First-principles data

Q: What does r2SCAN give for Sr₂Cu₂IrO₅ in Pnnm?
A: The volume is 14.0 Å³ per atom.

Q: What does PBEsol give for TaRu₃B in Pm-3m?
A: The volume is 13.1 Å³ per atom.

Q: What does r2SCAN give for LiZnF₃ in R3c?
A: The volume is 10.2 Å³ per atom.

Q: What does r2SCAN give for a disordered solid solution of YGe₁₋ₓSiₓ (x = 0.767) in Cmcm?
A: The volume is 21.9 Å³ per atom.